First-principles data

VSn2S6 (space group P-3m1) by rev-vdW-DF2 (remark: another spin order may be lower) => net magnetic moment 1.00 μB per formula unit
Zn2VN3 (space group Cmc2_1) by r2SCAN+rVV10 => magnetic moment 0.00 μB per formula unit
CrAu4 (space group I4/m) by DFT (r2SCAN) (remark: other calculations of this phase find no net moment) => magnetic moment 4.08 μB per formula unit
disilver selenide (space group Fd-3m) by DFT (PBE) => total spin moment 0.00 μB per formula unit
CaCu2O4 (space group I4_1/a) by r2SCAN+U => total spin moment 0.00 μB per formula unit
TiVBr6 (space group P-31m) by DFT-LDA => magnetic moment 0.00 μB per formula unit
ZnGaON (space group Pca2_1) by hybrid DFT (HSE06) => total spin moment 0.00 μB per formula unit
Zr2Ta2CoIrSi4 (space group C222) by hybrid DFT (HSE06) (remark: another spin order may be lower) => magnetic moment per formula unit 3.25 μB
YAs2O4Cl (space group P2/c) by r2SCAN+D4 => magnetic moment per formula unit 0.00 μB
Ni2AlTe2 (space group R-3m) by r2SCAN+rVV10 => total magnetic moment 0.00 μB/formula unit
Mg3SiPN5 (space group Pna2_1) by r2SCAN+rVV10 => net moment per formula unit 0.00 μB
CsTiOSe (space group Pmm2) by DFT (PBE) (remark: another spin order may be lower) => total spin moment per formula unit 0.87 μB